With MACE-MPA-0 (machine-learned potential), we obtain for TiNbP2 (space group Imm2) a unit cell volume (8 atoms) of 122.2 Å³.
With r²SCAN+rVV10, we obtain for Ba3GeO (space group Imma) a conventional cell volume of 608.8 Å³ and a number of atoms in the cell of 20.
With PET-OMat-S (machine-learned potential), we obtain for K2NiF4-type NiLa2O4 a unit cell volume of 205.3 Å³ and a number of atoms in the cell of 14.
With DFT-PBE, we obtain for SnPbSe2 (space group R-3m) a unit-cell volume (hexagonal axes) of 347.2 Å³, a number of atoms in the cell of 12 and a volume per atom of 28.93 Å³.
With DFT-PBEsol, we obtain for GaTaMnC (space group P-3m1) a unit-cell volume (8 atoms) of 100.3 Å³ and a volume per atom of 12.54 Å³.
With hybrid DFT (HSE06), we obtain for SbSAt (space group P21/m) a unit cell volume of 230.6 Å³, a number of atoms in the cell of 6 and a volume per atom of 38.44 Å³.
Calculations on Fe2LiKO4 (space group Ama2) with DFT (r2SCAN) yield a volume of the conventional unit cell of 491.2 Å³ and a number of atoms in the cell of 32.
With PBE+SOC, we obtain for blue gold (In2Au) a unit-cell volume of 297.1 Å³ and a number of atoms in the cell of 12.
Calculations on ordered Mg0.7Zn0.3O (space group Cmmm) with hybrid DFT (HSE06) yield a unit cell volume (40 atoms) of 377.2 Å³.
Calculations on Ga7N2P3As2 (space group R3m) with GFN1-xTB (tight binding) yield a unit cell volume (hexagonal axes) of 850.1 Å³, a number of formula units Z of 3 and a volume per atom of 20.24 Å³.
With DFT (r2SCAN), we obtain for Lu2O2Te (space group Amm2) a unit-cell volume of 192.2 Å³ and a number of formula units Z of 2.
Calculations on AgCu3P8 (space group Pc) with DFT (r2SCAN) yield a unit cell volume of 403.0 Å³ and a number of atoms in the cell of 24.
With DFT-PBE, we obtain for Na4SSe (space group Amm2) a volume of the unit cell of 265.8 Å³ and a number of atoms in the cell of 12.
With rev-vdW-DF2, we obtain for AlGaAsSb (space group R3m) a unit cell volume (hexagonal axes) of 324.3 Å³ and a number of formula units Z of 3.
With DFT-PBEsol, we obtain for Ga2CuLiS4 (space group I-42m) a unit cell volume (16 atoms) of 300.0 Å³.
With DFT-PBEsol, we obtain for Ga6Hg2CdHf3 (space group C2/m) a cell volume of 427.3 Å³ and a number of atoms in the cell of 24.
Calculations on PdBaP (space group P63/mmc) with TM yield a cell volume of 142.8 Å³ and a number of atoms in the cell of 6.
With r²SCAN+U, we obtain for Sr4CoNbO8 (space group Cmmm) a volume of the conventional unit cell (28 atoms) of 376.0 Å³ and a volume per atom of 13.43 Å³.
Calculations on Sc2AsTe (space group R-3m) with BEEF-vdW yield a unit-cell volume (hexagonal axes, 12 atoms) of 279.8 Å³.
Calculations on Bi3RhMn (space group Cmmm) with r²SCAN+rVV10 yield a conventional cell volume (Z = 4) of 500.6 Å³.
With r²SCAN+rVV10, we obtain for Pt4Te4SSe3 (space group Cm) a cell volume V of 548.4 Å³ and a number of formula units Z of 2.
Calculations on Al2InAs3 (space group Imm2) with DFT-PBEsol yield a unit cell volume (Z = 2) of 294.1 Å³.
Calculations on SrTiNb2N5 (space group Amm2) with DFT (r2SCAN) yield a volume of the conventional unit cell of 236.0 Å³ and a number of formula units Z of 2.
Calculations on SnMo2TiS8 (space group P2/m) with rVV10 yield a volume of the conventional unit cell of 244.6 Å³, a number of formula units Z of 1 and a volume per atom of 20.39 Å³.
Calculations on In4NbHf7 (space group Cm) with DFT (r2SCAN) yield a cell volume V (Z = 2) of 512.4 Å³.
With DFT (r2SCAN), we obtain for LaNa (space group P-3m1) a unit-cell volume of 223.8 Å³, a number of atoms in the cell of 6 and a volume per atom of 37.30 Å³.
With DFT (r2SCAN), we obtain for SnAuCu (space group F-43m) a unit cell volume of 228.1 Å³, a number of atoms in the cell of 12 and a volume per atom of 19.01 Å³.
Calculations on CoCl3 (space group R-3) with rev-vdW-DF2 yield a volume of the conventional unit cell (hexagonal axes) of 473.8 Å³ and a number of formula units Z of 6.
Calculations on Ta2WVTe8 (space group P3m1) with r²SCAN+rVV10 yield a conventional cell volume of 322.3 Å³ and a number of formula units Z of 1.
Calculations on SrZnSb2 (space group Pnma) with PET-OMAD-S (machine-learned potential) yield a unit cell volume of 426.8 Å³ and a number of atoms in the cell of 16.
Calculations on SnAl4Ga3Ba2 (space group P-4m2) with DFT (r2SCAN) yield a unit cell volume (Z = 1) of 238.1 Å³.
Calculations on Cr2LaBa3O8 (space group Amm2) with PBE+U yield a volume of the conventional unit cell of 415.5 Å³, a number of formula units Z of 2 and a volume per atom of 14.84 Å³.